Computed values

We ran SevenNet-0 (machine-learned potential) on tetragonal ordered Hf0.5Zr0.5C (space group P4/mmm) and found that its cell volume V (4 atoms) is 51.49 Å³ and its volume per atom is 12.87 Å³.
We ran SevenNet-l3i5+D3(BJ) (machine-learned potential) on monoclinic Y2La2N3F3 (space group Pm) and found that its unit cell volume is 160.3 Å³, its number of atoms in the cell is 10 and its volume per atom is 16.03 Å³.
When trigonal InGeI4F2 (space group P3) is calculated with r2SCAN+rVV10, the unit-cell volume (16 atoms) is 528.5 Å³ and the volume per atom is 33.03 Å³.
When triclinic sodium bismuth vanadium fluoride (Na2Bi2V3F17) (space group P-1) is calculated with r2SCAN+rVV10, the conventional cell volume (Z = 1) is 333.6 Å³ and the volume per atom is 13.90 Å³.
When orthorhombic LaAsS (space group Pnma) is calculated with r²SCAN, the cell volume (Z = 4) is 288.2 Å³ and the volume per atom is 24.02 Å³.
We ran r²SCAN on orthorhombic ordered MnAs0.25P0.75 (space group Pmm2) and found that its unit cell volume is 120.0 Å³ and its number of atoms in the cell is 8.
When antifluorite Na2S (space group Fm-3m) is calculated with PET-OMATPES (a learned potential that was trained on r2SCAN), at its own relaxed structure and not DFT's, the conventional cell volume (12 atoms) is 274.9 Å³.
We ran r2SCAN+rVV10 on tetragonal LaAc intermetallic (space group P4/mmm) and found that its conventional cell volume (2 atoms) is 79.95 Å³.
When tetragonal CrZn8 intermetallic (space group I4/mmm) is calculated with GGA-PBEsol, the unit cell volume (Z = 2) is 247.0 Å³.
We ran r2SCAN+D3(BJ) on tetragonal tin zinc oxide (Sn5ZnO6) (space group P4mm) and found that its unit cell volume is 205.6 Å³ and its number of atoms in the cell is 12.
When orthorhombic GaInSeTe (space group Ima2) is calculated with PET-OMat-S (machine-learned potential), the unit cell volume is 473.8 Å³ and the number of formula units Z is 4.
When trigonal AlScBN3 (space group P3m1) is calculated with MACE-MPA-0 (machine-learned potential), the cell volume V (Z = 1) is 61.46 Å³.
We ran r²SCAN on hexagonal calcium rhodium arsenide (CaRh6As4) (space group P-6m2) and found that its unit cell volume is 170.7 Å³ and its number of atoms in the cell is 11.
When hexagonal Zr6NiSn2 intermetallic (space group P-62m) is calculated with r²SCAN, the conventional cell volume is 193.7 Å³ and the number of atoms in the cell is 9.
We ran GGA-PBEsol on orthorhombic Rh2AgZn3 intermetallic (space group Cmmm) and found that its cell volume is 164.1 Å³ and its number of atoms in the cell is 12.
We ran r²SCAN on monoclinic yttrium silver silicide (YAgSi) (space group P2_1/m) and found that its unit cell volume is 359.8 Å³ and its number of atoms in the cell is 18.